DFT results

Ge4SnSiN8 [Pm] by PET-OMAD-S (machine-learned potential) -> volume of the unit cell 177.3 Å³, number of atoms in the cell 14
Sb2SiTe4 [R3m] by r2SCAN+rVV10 -> volume of the unit cell (hexagonal axes) 638.0 Å³, number of formula units Z 3
H4NiTa3 [#161] by r2SCAN -> volume of the unit cell (hexagonal axes, 48 atoms) 456.0 Å³
Al2COSc6 [#225] by HSE06 -> volume of the unit cell (40 atoms) 695.6 Å³
AgHg2InTe4 [#121] by HSEsol -> volume of the unit cell 534.2 Å³, number of formula units Z 2
CuLi2NaO2 [#107] by PBEsol -> volume of the unit cell 138.9 Å³, number of atoms in the cell 12
antiperovskite Ca3OSn [#221] by LDA -> volume of the unit cell 104.0 Å³, number of atoms in the cell 5
Al8AsGa2P4Sb5 [#5] by MACE-MPA-0 (machine-learned potential) -> volume of the unit cell 1006 Å³, number of atoms in the cell 40, volume per atom 25.14 Å³
Sn [#63] by PBEsol -> volume of the unit cell (24 atoms) 904.0 Å³
MnFe2CoNi2 [P2/m] by PET-OMat-S (machine-learned potential) -> volume of the unit cell 70.01 Å³, number of formula units Z 1
Bi2S6Sr [#162] by r2SCAN+SOC -> volume of the unit cell (9 atoms) 253.5 Å³
Hf12HgTl2Pb4B6Bi3 [P-6m2] by r2SCAN+rVV10 -> volume of the unit cell (Z = 1) 575.7 Å³, volume per atom 20.56 Å³
Pt [#225] by PBE -> volume of the unit cell (4 atoms) 62.53 Å³
Na5SbSe8W [#30] by r2SCAN+rVV10 -> volume of the unit cell 813.0 Å³, number of formula units Z 2
MoS6SnW [#8] by r2SCAN+D3(BJ) -> volume of the unit cell (18 atoms) 353.9 Å³
CdNi2O4 [#227] by PET-OMat-S (machine-learned potential) -> volume of the unit cell 648.5 Å³, number of formula units Z 8
CuTeTl [#62] by r2SCAN+rVV10 -> volume of the unit cell (Z = 4) 289.6 Å³, volume per atom 24.13 Å³
Bi2IrVTe6 [Pm] by r2SCAN+rVV10 -> volume of the unit cell (10 atoms) 306.1 Å³
Au5Rh3Ti [#44] by PBEsol -> volume of the unit cell (Z = 2) 279.2 Å³
O3Sb2Sr3 [#173] by r2SCAN -> volume of the unit cell 382.4 Å³, number of atoms in the cell 16
CuPt-ordered In2PAs [R3m] by PET-OMAD-S (machine-learned potential) -> volume of the unit cell (hexagonal axes) 321.4 Å³, number of formula units Z 3
Ta [#229] by PBEsol -> volume of the unit cell 35.37 Å³, number of atoms in the cell 2
TiAl4 [I4/mmm] by SCAN -> volume of the unit cell 161.3 Å³, number of formula units Z 2
Cu2RbTaTe4 [#40] by r2SCAN -> volume of the unit cell (32 atoms) 1028 Å³